Calculated properties

| formula | space group | case | method | remark | result |
|---|---|---|---|---|---|
| potassium cobalt platinum oxide (K<sub>2</sub>CoPt<sub>2</sub>O<sub>6</sub>) | C2/m, no. 12 | - | r2SCAN+U shifted to the HSE06 gap | - | refractive index along c* at a wavelength of 589 nm 2.00; real part of the refractive index for E ∥ a at 589 nm 2.36; index of refraction for b-polarized light (589 nm) 2.37 |
| NiP<sub>2</sub>TeO<sub>8</sub> | P2<sub>1</sub>/m, no. 11 | - | r2SCAN+U shifted to the HSE06 gap | - | direct optical absorption onset E<sub>onset</sub> at 1 μm⁻¹ 5.03 eV; theoretical absorption onset relative to the band gap 0.05 eV; direct optical absorption onset E<sub>onset</sub> at 10 μm⁻¹ 5.58 eV; direct absorption coefficient at 589 nm 0.00 per μm; ideal solar cell efficiency η (thickness L = 0.5 μm, direct absorption) 0.0 % |
| indium sulfide (In<sub>2</sub>S) | R-3m, no. 166 | substitutional Tl on the In site (3-fold site), 1 in 16 | r2SCAN meta-GGA | - | substitution energy E<sub>sub</sub> 0.12 eV |
| Ag2Ni2SbO6 | C2/m | - | r2SCAN+U | - | volume 13.4 Å^3/atom |
| ZnIn<sub>2</sub>SeS<sub>3</sub> | P1, no. 1 | - | HSE06 hybrid DFT | - | theoretical smallest direct gap 2.37 eV; theoretical E<sub>g</sub>^SOC 2.34 eV |
| hafnium zirconium niobium sulfide (HfZrNbS<sub>6</sub>) | P312, no. 149 | - | rVV10 | without LO-TO splitting | top zone-centre optical mode 330 cm-1 |
| cesium lithium calcium bromide (Cs<sub>2</sub>LiCaBr<sub>5</sub>) | Cmc2<sub>1</sub>, no. 36 | - | r2SCAN+rVV10 | - | electron DOS effective mass 1.6 m_e; effective conduction band density of states (300 K) 5e+19 cm^-3; splitting between the lowest and second-lowest conduction bands 0.00 eV; effective mass of holes 5.1 m_e; m<sub>h</sub>* (DOS) 6.2 m_e; N<sub>v</sub> at 300 K 3.8e+20 cm^-3 |
| nickel indium chromium sulfide (NiInCr<sub>4</sub>S<sub>8</sub>) | F-43m, no. 216 | at 600 K | r2SCAN meta-GGA | - | cutoff frequency for 50% of the phonon heat transport in 100 nm grains 69 cm-1; cutoff frequency for 90% of the phonon heat transport in 100 nm grains 183 cm-1 |
| intermetallic MgTiZn<sub>6</sub> | P4/mmm, no. 123 | substitutional Ca on the Mg site, 1 in 4 | r2SCAN+SOC | - | DOS within ~0.4 eV of E<sub>F</sub> 0.560 states/eV per atom |
| barium magnesium silver germanide (Ba<sub>2</sub>MgAg<sub>4</sub>Ge<sub>3</sub>) | P-4m2, no. 115 | - | r2SCAN meta-GGA | metallic, and in good metals electrons carry most of the heat | bulk/shear modulus ratio 2.28; longitudinal speed of sound 3.66 km/s; v<sub>t</sub> 1.93 km/s; average sound speed v<sub>avg</sub> 2.16 km/s; θ<sub>D</sub> 224 K; minimal lattice thermal conductivity (k<sub>min</sub>) 0.51 W m-1 K-1 |
| intermetallic BaIn<sub>2</sub> | Fd-3m, no. 227 | - | SevenNet-0 (machine-learned potential) | - | lowest q = 0 optical phonon frequency ν<sub>opt</sub> (minus sign if imaginary) 38.90 cm-1 |
| Fe2Cl3F | C2/m | - | r2SCAN+U+rVV10 | - | critical temperature for antiferromagnetic order 13 K; magnetic transition temperature (MFA) 26 K; spin-wave bandwidth 5.6 meV; max. magnon speed 0.53 km/s |
| BaLaMg2In2 | P-3m1 | - | r2SCAN meta-GGA | - | In 5s orbital occupancy per atom 1.4; occupied In 5s band centre relative to E<sub>F</sub> -5.40 eV; In 5p orbital occupancy per atom 3.1; occupied In 5p band centre relative to E<sub>F</sub> -1.32 eV |
| Hf<sub>5</sub>C<sub>3</sub>P<sub>2</sub> | R-3m, no. 166 | - | PET-OMAD-S (machine-learned potential) | without LO-TO splitting | top zone-centre optical mode 604 cm-1 |
| chromium iron arsenide (Cr<sub>3</sub>FeAs<sub>4</sub>) | P2/m, no. 10 | - | r2SCAN meta-GGA | - | relative change in magnetic moment per unit volumetric strain, (dM/M)/(dV/V) 0.74; bulk modulus under hydrostatic loading 99.6 GPa |
| barium gold zinc silicide (Ba<sub>2</sub>Au<sub>4</sub>ZnSi<sub>3</sub>) | P-4m2, no. 115 | - | r2SCAN meta-GGA | - | average volume of barium atoms by Bader partitioning 24.2 Å3; average volume of gold atoms by Bader partitioning 24.9 Å3; average volume of zinc atoms by Bader partitioning 14.7 Å3; average volume of silicon atoms by Bader partitioning 17.4 Å3 |
| Sc11Fe4 | Fm-3m | - | r2SCAN meta-GGA | - | Sc 3d partial density of states at the Fermi level per eV per Sc atom 0.51; Fe 3d partial density of states at the Fermi level per eV per Fe atom 0.27 |
| radium strontium sulfide (Ra<sub>2</sub>SrS<sub>3</sub>) | Immm, no. 71 | - | HSE06 hybrid DFT | - | lowest q = 0 optical phonon frequency ν<sub>opt</sub> (minus sign if imaginary) 58.21 cm-1 |
| intermetallic RuCu | Amm2, no. 38 | - | HSE06 hybrid DFT | - | theoretical band gap E<sub>g</sub> 0.00 eV |
| cesium potassium indium oxide (CsKIn<sub>2</sub>O<sub>2</sub>) | Cm, no. 8 | +2.4% shear strain between [001] and [010] | r2SCAN meta-GGA | - | lowest q = 0 optical phonon frequency ν<sub>opt</sub> (minus sign if imaginary) 54.19 cm-1 |
| intermetallic CrCo<sub>3</sub> | I4/mmm, no. 139 | - | r2SCAN meta-GGA | - | E<sub>form</sub> 0.17 eV atom⁻¹ |
| LiDyP<sub>4</sub>O<sub>12</sub> | C2/c, no. 15 | - | r2SCAN meta-GGA | - | total (electronic + ionic) dielectric constant 6.2 |
| InNb(PO4)2 | C2/m | - | r2SCAN meta-GGA | - | E<sub>form</sub> -2.35 eV atom⁻¹ |
| BaSnTeO<sub>6</sub> | P312, no. 149 | - | r2SCAN meta-GGA | - | vibrational contribution to the free energy at 50 K 67 meV/atom; vibrational contribution to the free energy at 100 K 65 meV/atom; vibrational contribution to the free energy at 200 K 55 meV/atom; vibrational contribution to the free energy at 298 K 37 meV/atom; vibrational contribution to the free energy at 600 K -54 meV/atom; vibrational contribution to the free energy at 1000 K -228 meV/atom |
| lithium scandium sulfide (LiScS<sub>2</sub>) | R-3m, no. 166 | (10-14) face, LiScS<sub>2</sub> termination above LiScS<sub>2</sub>, from the bulk band edges | r2SCAN meta-GGA | - | surface electron affinity (EA) 3.80 eV |
| C4H4BrCsN2O3 | P21/c | - | r2SCAN+rVV10 shifted to the HSE06 gap | - | refractive index at 64° from [001] at a wavelength of 589 nm 1.57; index of refraction at 589 nm along a principal axis tilted 23° from a 1.76; index of refraction for b-polarized light (589 nm) 1.79 |
| thallium calcium osmium oxide (Tl<sub>2</sub>CaOsO<sub>6</sub>) | C2/m, no. 12 | - | r2SCAN meta-GGA | - | O 2p orbital occupancy per atom 4.8; VBM-referenced center of mass of the occupied O 2p partial DOS -3.04 eV |
| intermetallic Ga<sub>3</sub>Al | Imm2, no. 44 | - | r2SCAN meta-GGA | - | ρλ product along the least favorable axis 5.99 ×10⁻¹⁶ Ω m² |
| Rb2Li14Pb3O14 | Immm | Li vacancy, site 16o at 0.23 0.34 0.13 | r2SCAN with HSE06 band edges | further charges may be stable | number of singly occupied orbitals in the 0 charge state 1; number of singly occupied orbitals in the -1 charge state 0.00 |
| intermetallic Ca<sub>3</sub>Ga<sub>2</sub> | C2/c, no. 15 | - | r2SCAN meta-GGA | - | volume 27.1 Å^3/atom |
| intermetallic TaWRh<sub>4</sub>Ni<sub>2</sub> | Amm2, no. 38 | - | PET-OMat-S (machine-learned potential) | - | volume 13.8 Å^3/atom |
| magnesium lutetium aluminum oxide (MgLuAlO<sub>4</sub>) | Imma, no. 74 | - | r2SCAN+D3(BJ)-ATM | - | average ε<sub>∞</sub> 3.350; directionally averaged long-wavelength refractive index 1.830 |